First-principles data

orthorhombic Sr<sub>2</sub>Ta<sub>2</sub>O<sub>7</sub>(010) with a cubic ZnSe(110) overlayer by r2SCAN+rVV10 with HSE06 band edges -> valence offset (film less substrate) 2.68 eV, conduction offset (film less substrate) 0.660 eV